First-principles data

- trigonal HfNi2P2 (#164): WC volume 14.0 Å³ per atom
- trigonal BaLaSi2Ge2 (#164): PET-OMat-S (machine-learned potential) elastic constant C44 40.17 GPa, Poisson's ratio (Hill average) 0.319, longitudinal speed of sound in a polycrystal 3.909 km/s, transverse speed of sound in a polycrystal 2.014 km/s, elastic Debye temperature 229.2 K
- triclinic Ba2UO2(PO4)2 (#2), (01-1) slab, outermost layer O, subsurface 2 O, from the bulk band edges: HSE06 hybrid DFT surface electron affinity 3.49 eV
- rhombohedral NaBiAg2Cl6 (#146), at 6 GPa: DD-RSH-CAM computed smallest direct gap 5.439 eV